First-principles data

| compound | symmetry | theory | result |
|---|---|---|---|
| CsNaMnCl$_4$ | P2$_1$/m | r2SCAN+U+rVV10 | electron mass (along b) 0.53 m_e; electron mass (normal to the bc plane) 0.56 m_e; electron mass (along c) 0.67 m_e |
| Cd2Br3Cl | Pm | r2SCAN+rVV10 | electron mass (at 3° from the normal to the ab plane) 0.33 m_e; electron mass (across that direction) 0.31 m_e |
| NaLi2TlI4 | I-42m | r2SCAN+rVV10 | electron mass (in the ab plane) 1.2 m_e; electron mass (along c) 0.63 m_e |
| olivine CoPO$_4$ | - | r2SCAN+U | electron mass (along c) 8.6 m_e; electron mass (along b) 18 m_e; electron mass (along a) 35 m_e |